formula & space group & functional & result \\
\hline
VTa & R-3m & MACE-MPA-0 (machine-learned potential) & conventional cell volume (hexagonal axes) 98.19 Å³; number of formula units Z 3 \\
cubic Laves phase YRh$_2$ & - & revPBE & conventional cell volume 436.6 Å³; number of formula units Z 8 \\
SrMn$_2$Sb$_2$ & No. 109 & r2SCAN & conventional cell volume (Z = 4) 567.2 Å³; volume per atom 28.36 Å³ \\
ordered Hf$_{0.5}$Zr$_{0.5}$O$_2$ & No. 7 & MACE-MPA-0 (machine-learned potential) & conventional cell volume (12 atoms) 144.4 Å³; volume per atom 12.03 Å³ \\
ScZrSnN & P-6m2 & r2SCAN & conventional cell volume 136.3 Å³; number of formula units Z 2; volume per atom 17.04 Å³ \\
NbV$_2$Mo$_3$Si$_2$ & No. 5 & r2SCAN & conventional cell volume 228.4 Å³; number of atoms in the cell 16; volume per atom 14.28 Å³ \\
Cr3Mn3Zn2C2 & P4mm & MACE-MPA-0 (machine-learned potential) & conventional cell volume (10 atoms) 115.7 Å³ \\
Li$_3$Si & No. 221 & PET-OMat-S (machine-learned potential) & conventional cell volume (4 atoms) 59.90 Å³; volume per atom 14.97 Å³ \\
CaNi$_3$Se$_4$ & No. 10 & r2SCAN & conventional cell volume (80 atoms) 1489 Å³ \\
gold & No. 139 & r2SCAN & conventional cell volume 35.98 Å³; number of atoms in the cell 2 \\
Sr$_2$MgH$_6$ & No. 147 & r2SCAN & conventional cell volume 110.2 Å³; number of atoms in the cell 9 \\
Mg4Co7Ge & P-3m1 & r2SCAN & conventional cell volume (Z = 1) 162.0 Å³ \\
CuMg$_4$Al$_9$Si$_9$O$_{36}$ & No. 3 & r2SCAN & conventional cell volume (Z = 1) 777.0 Å³ \\
Ga3AlAs4 & I-42m & GFN1-xTB (tight binding) & conventional cell volume 374.6 Å³; number of formula units Z 2; volume per atom 23.41 Å³ \\
Ag$_{24}$SbP$_7$Se$_{32}$ & No. 8 & HSEsol & conventional cell volume 3090 Å³; number of formula units Z 2 \\
KBaBi & No. 129 & r2SCAN & conventional cell volume (Z = 2) 310.7 Å³ \\